First-principles data

BiTbTe3 in C2/m, no. 12 by r2SCAN+rVV10 -> density 6.98 g/cm³
Na5BiO4 in P-1 by r2SCAN -> density 4.18 g/cm³, decomposition energy (negative if stable) 106 meV atom⁻¹, cohesive energy (E_coh) 3.30 eV/atom
HgCsSbSe3 in P21/c, no. 14 by r2SCAN+rVV10 -> density 5.87 g/cm³, decomposition energy (negative if stable) -9 meV atom⁻¹, cohesive energy (E_coh) 2.73 eV/atom
ZnCu2Cl4 in I-4, no. 82 by r2SCAN+rVV10 -> density 3.83 g/cm³, decomposition energy (negative if stable) 28 meV atom⁻¹, cohesive energy (E_coh) 3.12 eV/atom